r2SCAN with spin–orbit coupling gives Tl6MgI2Br6 (Fm-3m) a spin-orbit split-off energy of 0.41 eV, a spin splitting ΔE_VB of 0.00 meV, a valence-band spin-splitting coefficient α of 0.00 eV Å, a conduction band spin-splitting energy of 0.00 meV and a linear spin-splitting coefficient of the conduction band of 0.00 eV Å.
r2SCAN with spin–orbit coupling gives Sr3AsN (Pm-3m) a spin-orbit split-off energy of 0.026 eV, a spin splitting ΔE_VB of 0.00 meV, a valence-band spin-splitting coefficient α of 0.00 eV Å, a conduction band spin-splitting energy of 0.00 meV and a linear spin-splitting coefficient of the conduction band of 0.00 eV Å.
r2SCAN with spin–orbit coupling gives zinc blende aluminum monophosphide (#216) a spin-orbit split-off energy of 0.058 eV, a spin splitting ΔE_VB of 0.00 meV and a conduction band spin-splitting energy of 0.00 meV.
r2SCAN with spin–orbit coupling predicts that ordered Al2CSe0.5S0.5 (#82) has a spin-orbit split-off energy of 0.11 eV, a spin splitting ΔE_VB of 0.00 meV and a conduction band spin-splitting energy of 0.00 meV.
r2SCAN with spin–orbit coupling gives defect chalcopyrite cadmium indium telluride a spin-orbit split-off energy of 0.80 eV, a spin splitting ΔE_VB of 0.00 meV, a valence-band spin-splitting coefficient α of 0.20 eV Å, a conduction band spin-splitting energy of 0.00 meV and a linear spin-splitting coefficient of the conduction band of 0.22 eV Å.
r2SCAN with spin–orbit coupling predicts that Na3LaY2Te6 (C2/m) has a spin-orbit split-off energy of 0.86 eV, a spin splitting ΔE_VB of 0.00 meV, a valence-band spin-splitting coefficient α of 0.00 eV Å, a conduction band spin-splitting energy of 0.00 meV and a linear spin-splitting coefficient of the conduction band of 0.00 eV Å.